Simulation summary

Formula & Space group & Case & Functional & Magnetic moment [μ_B/atom] \\
\hline
WBe$_4$O$_7$ & P6$_3$mc, hexagonal & - & r²SCAN & 0.00 \\
MoKrI$_3$ & P6$_3$/mmc, hexagonal & - & HSE06+D3 & 0.00 \\
In$_2$PtCaBa$_4$ & Fmmm, orthorhombic & - & r²SCAN & 0.12 \\
LuIn7P8S32 & I-4 & - & r2SCAN+rVV10 & 0.00 \\
Nb$_3$Se$_4$ & P6$_3$/m, hexagonal & - & r²SCAN & 0.00 \\
VAgRb$_2$O$_4$ & Fddd, orthorhombic & - & GGA-PBE & 0.00 \\
Cs2AuSbCl6 & Fm-3m & - & r2SCAN+rVV10 & 0.00 \\
KAs$_2$Te & C2/c, monoclinic & - & r2SCAN+rVV10 & 0.00 \\
InMg$_2$NaSe$_4$ & R$\bar{3}$m, rhombohedral & - & r2SCAN+rVV10 & 0.00 \\
TiSe$_2$ & R$\bar{3}$m, rhombohedral & - & r2SCAN+D4 & 0.00 \\
LiCuGa2Te4 & I-4 & - & HSE & 0.00 \\
Ba6MnHg2Ge & P4/nmm & - & r²SCAN & 0.03 \\
NiBr$_2$ & - & freestanding sheet, double layer, interlayer rotation 180°, Br over a subsurface Br site & rSCAN & 0.67 \\
Ta$_2$HfCuS$_6$ & P6$_3$/mcm, hexagonal & - & r2SCAN+rVV10 & 0.11 \\
MgMn3AsCl5 & P21/m & - & r2SCAN+U+rVV10 & 0.00 \\
AlTa$_4$Ge & F222, orthorhombic & - & GGA-PBE & 0.00 \\